Formula  Space group  System  Functional  min ω_opt(Γ) (r2SCAN, < 0 if imaginary) [cm^-1]  Highest q = 0 phonon frequency from the analytic part of the r2SCAN dynamical matrix [cm^-1]  Lowest r2SCAN phonon frequency at zone-boundary points q = G/2 (negative if imaginary) [cm^-1]  Highest phonon frequency calculated with r2SCAN [cm^-1]
tetragonal CsBaP  P4/nmm  element: Ba  r2SCAN+rVV10, harmonic  26  207  -5  232